r2SCAN meta-GGA run on Mo₁₂NiSi₃ [Pmmm], (212)-oriented surface (remark: on (212), N next to Mo and Ni, H to Ni) finished: NH₃ dissociation barrier relative to the adsorbed molecule at the r2SCAN level = 0.75 eV, ETS for NH₃ dissociation in r2SCAN = -0.637 eV